Calculated properties

r2SCAN gives RhIrPt6 (C2/m) a field gradient Vzz (Rh) of -0.62 ×10²¹ V/m².

r2SCAN gives tetragonal CrNi₁₄Ga (P4/mmm) a states at the Fermi level per eV per atom of its element (Cr 3d) of 0.88, a states at the Fermi level per eV per atom of its element (Ni 3d) of 0.92, a states at the Fermi level per eV per atom of its element (Ga 4s) of 0.041 and a states at the Fermi level per eV per atom of its element (Ga 4p) of 0.20.

HSE06 predicts that the (111̄) surface plane of monoclinic SrLaO₂(O₂) (Cm) (terminated by O over O and SrLa, from the bulk band edges) has a surface electron affinity of 5.02 eV.

r2SCAN predicts that orthorhombic MgZn₂S₃ (Imm2) (at 300 K) has a lattice thermal conductivity within one 100 nm grain (a) of 8.2 W/(m K), a lattice thermal conductivity within one 100 nm grain (b) of 5.7 W/(m K) and a lattice thermal conductivity within one 100 nm grain (c) of 5.9 W/(m K).

r2SCAN gives KIn(TeO3)2 (Pnma) a hole mass (along a) of 0.84 m_e, a hole mass (along c) of 5.0 m_e and a hole mass (along b) of 7.4 m_e.

r2SCAN gives Sc8NiGa2 (C2/m) a mean Bader charge (Sc) of 1.05 e, a mean Bader charge (Ni) of -3.12 e and a mean Bader charge (Ga) of -2.64 e.

r2SCAN gives monoclinic W₄MnSi₂ (P2₁) an energy of formation of -0.10 eV per atom.

r2SCAN + spin-orbit coupling predicts that Ba(H2S)(SH)2 (Pmc21) has a valence spin splitting of 0.00 meV, a valence spin splitting coefficient α of 0.10 eV Å and a conduction spin splitting of 0.00 meV.